Calculated properties

Crystal; Space group; System; Theory; Largest lasting moment of a d shell in the paramagnet [μB]; Largest instantaneous moment of a d shell [μB]
tetragonal Ru-Rh-Al compound RuRh₂Al₃; P4/mmm; neutral Al monovacancy (V_Al) (14-fold site), 24 atoms per supercell; PBEsol+DMFT; 0.167; 1.419